{"compound": "NaYAs2O7", "space_group": "C2", "method": "r²SCAN", "shortest As–O distance [Å]": 1.66, "shortest Y–O distance [Å]": 2.21, "shortest Na–O distance [Å]": 2.34}
{"compound": "orthorhombic silicon diphosphide", "space_group": "Pbam", "method": "r2SCAN+rVV10", "shortest Si–P distance [Å]": 2.24, "shortest P–P distance [Å]": 2.26}
{"compound": "hexagonal Sc4C2AsS", "space_group": "P-6m2", "method": "r²SCAN", "shortest Sc–C distance [Å]": 2.32, "shortest Sc–S distance [Å]": 2.65, "shortest Sc–As distance [Å]": 2.84}
{"compound": "monoclinic C2H2N4O3", "space_group": "P21/c", "method": "r2SCAN+rVV10", "shortest H–N distance [Å]": 1.02, "shortest O–N distance [Å]": 1.22, "shortest C–O distance [Å]": 1.23, "shortest C–N distance [Å]": 1.30}
{"compound": "rhombohedral La2YAg2Al7", "space_group": "R-3m", "method": "r²SCAN", "shortest Ag–Al distance [Å]": 2.67, "shortest Al–Al distance [Å]": 2.76, "shortest Y–Ag distance [Å]": 3.26, "shortest La–Al distance [Å]": 3.28}
{"compound": "langasite-type La3Ga5ZrO14", "method": "r²SCAN", "shortest Ga–O distance [Å]": 1.80, "shortest Zr–O distance [Å]": 2.10, "shortest La–O distance [Å]": 2.43}
{"compound": "orthorhombic Ti6NbZn5", "space_group": "Cmmm", "method": "r²SCAN", "shortest Ti–Zn distance [Å]": 2.68, "shortest Ti–Nb distance [Å]": 2.73}
{"compound": "tetragonal TaSi2 (tantalum disilicide)", "space_group": "I4/mmm", "method": "r²SCAN", "shortest Si–Si distance [Å]": 2.67, "shortest Ta–Si distance [Å]": 2.69}
{"compound": "monoclinic Li5V(PO4)2F2", "space_group": "P21/c", "method": "r2SCAN+U", "shortest P–O distance [Å]": 1.52, "shortest Li–F distance [Å]": 1.87, "shortest Li–O distance [Å]": 1.94, "shortest V–O distance [Å]": 1.95}
{"compound": "tetragonal ScZrRuAg", "space_group": "P4mm", "method": "r²SCAN", "shortest Zr–Ru distance [Å]": 2.77, "shortest Sc–Ru distance [Å]": 2.82, "shortest Sc–Ag distance [Å]": 2.96}
{"compound": "trigonal Rb3NaAg2H6", "space_group": "P-3m1", "method": "r²SCAN", "shortest Ag–H distance [Å]": 1.78, "shortest Na–H distance [Å]": 2.45, "shortest Rb–H distance [Å]": 2.82}
{"compound": "cubic LiCu2Si", "space_group": "Fm-3m", "method": "r²SCAN", "shortest Cu–Si distance [Å]": 2.47, "shortest Li–Cu distance [Å]": 2.47}
{"compound": "ScCdSn", "space_group": "Cmmm", "method": "r²SCAN", "shortest Cd–Cd distance [Å]": 3.04, "shortest Sc–Sn distance [Å]": 3.04}
{"compound": "Pb2EuAl3O8", "space_group": "Pn-3m", "method": "r²SCAN", "shortest Al–O distance [Å]": 1.74, "shortest Eu–O distance [Å]": 2.30, "shortest Pb–O distance [Å]": 2.34}
{"compound": "monoclinic Sn6AsTe3S2", "space_group": "C2/m", "method": "r2SCAN+rVV10", "shortest Sn–As distance [Å]": 2.89, "shortest Sn–S distance [Å]": 2.89, "shortest Sn–Te distance [Å]": 3.08}
{"compound": "monoclinic K2BiScTe4", "space_group": "P2/m", "method": "r2SCAN+rVV10", "shortest Sc–Te distance [Å]": 2.97, "shortest Bi–Te distance [Å]": 3.12, "shortest K–Te distance [Å]": 3.43}
{"compound": "orthorhombic Pd14AuTe", "space_group": "Amm2", "method": "r²SCAN", "shortest Pd–Pd distance [Å]": 2.74, "shortest Pd–Au distance [Å]": 2.76, "shortest Pd–Te distance [Å]": 2.76}
{"compound": "orthorhombic Ba2Ir3Sn5", "space_group": "Ibam", "method": "r²SCAN", "shortest Ir–Sn distance [Å]": 2.67, "shortest Ba–Sn distance [Å]": 3.33}
{"compound": "tetragonal Hf4CO", "space_group": "I41md", "method": "r²SCAN", "shortest Hf–C distance [Å]": 2.23, "shortest Hf–O distance [Å]": 2.24}
{"compound": "orthorhombic NbCoAs2", "space_group": "Pnma", "method": "r²SCAN", "shortest Co–As distance [Å]": 2.32, "shortest Nb–As distance [Å]": 2.61}
{"compound": "tetragonal UCuAs2", "space_group": "P4/nmm", "method": "r²SCAN", "shortest Cu–As distance [Å]": 2.51, "shortest As–As distance [Å]": 2.80, "shortest U–As distance [Å]": 2.99}
{"compound": "Zr6NiP2", "space_group": "P-62m", "method": "r²SCAN", "shortest Zr–Ni distance [Å]": 2.58, "shortest Zr–P distance [Å]": 2.80}
{"compound": "tetragonal SrMgAu2Si", "space_group": "I-4m2", "method": "r²SCAN", "shortest Au–Si distance [Å]": 2.61, "shortest Mg–Au distance [Å]": 2.61, "shortest Sr–Au distance [Å]": 3.40}
{"compound": "monoclinic Dy2W3O12 (dysprosium tungstate)", "space_group": "C2/c", "method": "r²SCAN", "shortest W–O distance [Å]": 1.75, "shortest Dy–O distance [Å]": 2.30}
{"compound": "KFe(CO)3(CN)3", "space_group": "R-3", "method": "r2SCAN+rVV10", "shortest C–O distance [Å]": 1.14, "shortest C–N distance [Å]": 1.16, "shortest Fe–C distance [Å]": 1.80, "shortest K–N distance [Å]": 2.78}
{"compound": "monoclinic Na2SrV3O9", "space_group": "P21/c", "method": "r2SCAN+U", "shortest V–O distance [Å]": 1.62, "shortest Na–O distance [Å]": 2.40, "shortest Sr–O distance [Å]": 2.57}
{"compound": "orthorhombic NpTeI", "space_group": "Pmmn", "method": "r2SCAN+rVV10", "shortest Np–I distance [Å]": 3.12, "shortest Np–Te distance [Å]": 3.13}
{"compound": "monoclinic Pt3Au7", "space_group": "C2/m", "method": "r²SCAN", "shortest Pt–Au distance [Å]": 2.82, "shortest Au–Au distance [Å]": 2.85}
{"compound": "tetragonal Ba4Ru3O10", "space_group": "I4/mmm", "method": "r²SCAN", "shortest Ru–O distance [Å]": 1.99, "shortest Ba–O distance [Å]": 2.71}
{"compound": "monoclinic Cs3NaV2Cl9", "space_group": "C2/m", "method": "r2SCAN+U+rVV10", "shortest V–Cl distance [Å]": 2.38, "shortest Na–Cl distance [Å]": 2.71, "shortest Cs–Cl distance [Å]": 3.55}
{"compound": "orthorhombic BaLaCuS3", "space_group": "Pnma", "method": "r2SCAN+rVV10", "shortest Cu–S distance [Å]": 2.34, "shortest La–S distance [Å]": 2.82, "shortest Ba–S distance [Å]": 3.15}
{"compound": "tetragonal BaPdAs", "space_group": "I41md", "method": "r2SCAN+rVV10", "shortest Pd–As distance [Å]": 2.53, "shortest Ba–Pd distance [Å]": 3.35}